First-principles data

Mn₂Ga₃ (P4/m, tetragonal) by r2SCAN+DMFT at 600 K with a fixed double counting -> magnetic ions' share of the states at the poorer edge of the gap by DMFT, taken as 0 if there is no gap or a wide band sets it 0.00 %, mean lasting moment of the Mn atoms by DMFT 2.80 μB
Ba₃Sc₂O₆ (I4/mmm, tetragonal) by r2SCAN -> percent change of axes for 1 percent of volume (a) 0.31, percent change of axes for 1 percent of volume (c) 0.39
Sb₂O₃ (Pccn, orthorhombic), Al substitutional on Sb (Al_Sb) by HSE06 (remark: further charges may be stable) -> transition level above valence band (0/-2) 2.76 eV, transition level below conduction band (0/-2) 0.44 eV
a-Se₀.₄₈Te₀.₂₉Ge₀.₂₃ by r2SCAN+rVV10 (remark: a learned potential made the glass) -> static dielectric constant 13.4
NiC₂N₄H₂ (Pnnm, orthorhombic) by r2SCAN -> theoretical least direct gap 2.76 eV
Zn₄FeSe₅ (Cm, monoclinic) by r2SCAN -> density 5.19 g/cm³
Ba₂SnPbO₆ (C2/m, monoclinic) by r2SCAN -> volume 15 Å³/atom
L12 NbRh₃ by PBE -> isotropic shear modulus 149 GPa, isotropic Young's modulus 374 GPa, isotropic Poisson's ratio 0.254, elastic constant C11 401 GPa, elastic constant C12 179 GPa, elastic constant C13 179 GPa
PdSe (P4₂/mbc, tetragonal), S substitutional on Se (S_Se), Wyckoff position 8g (0.4, 0.9, 0.25), chemical potential limit giving the lowest defect formation energy by r2SCAN with HSE06 band edges -> formation energy with Fermi level at valence band top (charge 0) 0.05 eV
NaTa₃N₅ (Cmcm, orthorhombic) by HSE06+SOC -> undoped carriers of each sign (300 K) 2.7e+21 per cm³, undoped carriers of each sign (600 K) 2.8e+21 per cm³, undoped carriers of each sign (900 K) 2.9e+21 per cm³
Al₂SeS (P3̄m1, trigonal) by rev-vdW-DF2 -> volume 24 Å³/atom
C2/m Gd3BiO3(001) on Cmcm InVO4(010) by r2SCAN+rVV10 -> work of separation 1.64 J/m², shortest distance across 2.19 Å
TmP₅ (P2₁/m, monoclinic), at 300 kelvin by r2SCAN -> lattice thermal conductivity (a) 6.5 W/(m K), lattice thermal conductivity (b) 8.9 W/(m K), lattice thermal conductivity (c) 7.8 W/(m K)
NbPtS₂Se₂ (Pm, monoclinic) by HSE06+D3(BJ) -> density of states within about 0.2 eV of the Fermi level 0.321 states/eV per atom
C₁₂H₁₂Cl₂CuN₄O₁₀ (P1̄, triclinic) by r2SCAN+rVV10 -> bulk over shear modulus 3.00, longitudinal sound speed 3.50 km/s, transverse sound speed 1.68 km/s, mean sound speed 1.89 km/s, Debye temperature 259 K, minimum lattice thermal conductivity 0.81 W/(m K)
Ge8Se7S (P-1), Co on Ge's site, site 2i at 0.33 0.73 0.63, in the growth that favours it most by r2SCAN+rVV10 with HSE06 band edges -> formation energy with Fermi level in mid gap 1.47 eV
ZrRhPdAu (Pmmm, orthorhombic) by r2SCAN -> absorption of a small sphere in water (400 to 700 nm) 6.5 μm²/μm³, absorption of a small sphere in water (700 to 1350 nm) 1.6 μm²/μm³
BaMg3(CO3)4 (R32), La on Ba's site by HSE06 (remark: further charges may be stable) -> transition level above valence band (+1/-1) 5.12 eV, transition level below conduction band (+1/-1) 1.69 eV, transition level above valence band (-1/-2) 5.96 eV, transition level below conduction band (-1/-2) 0.85 eV, transition level above valence band (-2/-3) 6.21 eV, transition level below conduction band (-2/-3) 0.61 eV
Ag₂HgSiTeSe₃ (Cm, monoclinic) by HSE06+SOC -> undoped Seebeck coefficient (600 K) -424 μV/K, undoped Seebeck coefficient (900 K) -287 μV/K
Zn₂GeSiAs₄ (I4̄2m, tetragonal) by HSE06+SOC -> undoped Seebeck coefficient (a, 300 K) -202 μV/K, undoped Seebeck coefficient (a, 600 K) -157 μV/K, undoped Seebeck coefficient (a, 900 K) -117 μV/K, undoped Seebeck coefficient (c, 300 K) -261 μV/K, undoped Seebeck coefficient (c, 600 K) -133 μV/K, undoped Seebeck coefficient (c, 900 K) -78 μV/K
Sr₄Nb₃O₁₀ (I4/mmm, tetragonal), u: 3.1, j: 0.48, double counting: following, bands: r2scan, kelvin: 600 by r2SCAN+DMFT at 600 K with U = 3.1 eV and J = 0.48 eV -> magnetic ions' share of the states at the poorer edge of the gap by DMFT, taken as 0 if there is no gap or a wide band sets it 0.00 %
Ir4Co (I4/m), (110) surface, 4.2 Å film by LDA -> net magnetic moment 0.2 μB/atom
Ca₂PtZn₄Ga₃ (P4̄m2, tetragonal) by r2SCAN -> plasma frequency 5.25 eV, rms Fermi velocity 6.89 ×10⁵ m/s, resistivity times mean free path 13.3 ×10⁻¹⁶ Ω m², lowest plasma frequency 3.88 eV, highest plasma frequency 5.81 eV, resistivity times mean free path along best axis 11.0 ×10⁻¹⁶ Ω m²
Ba₄ZrTi₃O₁₂ (R3̄m, rhombohedral) by HSE06 -> theoretical band gap 3.6 eV